Simulation summary

| Compound | Space group | Functional | Result |
|---|---|---|---|
| Mg2LaSi2 | P4/mmm | DFT-r2SCAN | unit cell volume (5 atoms) 108.2 Å³ |
| monoclinic Ga₂I₃ | P2₁/c | r2SCAN+rVV10 | unit cell volume (Z = 4) 734.8 Å³ |